First-principles data

AuAsF6 (C2/c) / r²SCAN / formation energy: -1.82 eV per atom
NiRhSn₄ (P4/mmm) / r²SCAN / formation energy: -0.28 eV per atom
Sc₃C₂S₂ (C2/m) / r²SCAN / formation energy: -1.39 eV per atom
TaNb₄Pt (P2₁/m) / r²SCAN / formation energy: -0.24 eV per atom
CaGaGe (Imm2) / r²SCAN / formation energy: -0.58 eV per atom
Ba₆Au₂As (Pnnm) / r²SCAN / formation energy: -0.70 eV per atom
NiS (Pm3̄m) / r²SCAN / formation energy: -0.39 eV per atom [experimental value: NiS (α): formation enthalpy = -82 kJ/mol]
Na₃LiH₄ (Cmmm) / r²SCAN / formation energy: -0.30 eV per atom
LaYNi₂Au (Pmma), 2/2 superlattice / r²SCAN / formation energy: -0.57 eV per atom
Zr3MoSi2 (Fmm2) / MACE-MPA-0 (machine-learned potential) / formation energy: -0.62 eV per atom
Pt6Ga8Si (R-3) / HSE / formation energy: -0.73 eV per atom
NiAu₅Zn₆ (Immm) / r²SCAN / formation energy: -0.20 eV per atom
V2CAsP (P2/m) / HSE06+D3(BJ) / formation energy: -0.54 eV per atom
CoGe (Pnma) / optB88-vdW / formation energy: -0.19 eV per atom
ScIn₂GaN₄ (R3m) / GGA-PBEsol / formation energy: -0.47 eV per atom
BaBeBr₄ (Pnna) / r2SCAN+rVV10 / formation energy: -1.85 eV per atom
wolframite-type FeWO₄ / r²SCAN / formation energy: -2.05 eV per atom [experimental value: formation enthalpy = -276 kcal/mol (298 K)]
C₁₈H₁₄N₄O₂S (P1̄) / r2SCAN+rVV10 / formation energy: 0.01 eV per atom
BaNiSn (P21/c) / r²SCAN / formation energy: -0.50 eV per atom
Zr₃Si (I4̄) / r²SCAN / formation energy: -0.57 eV per atom [experimental value: Zr3Si (P42/n): formation enthalpy = -52 kcal/mol (single crystal, 298.15 K)]
Hf₄Zn (I4/mmm) / r²SCAN / formation energy: -0.08 eV per atom
Ga₃AlO₃ (C2/m) / r²SCAN / formation energy: -1.88 eV per atom
Rb₂Ce₂US₆ (C2/m) / r2SCAN+rVV10 / formation energy: -2.02 eV per atom
BaSrTiO4 (Pnma) / r²SCAN / formation energy: -3.30 eV per atom [experimental value: BaSrTiO4 (phase not stated): formation enthalpy = -2276.1 kJ/mol]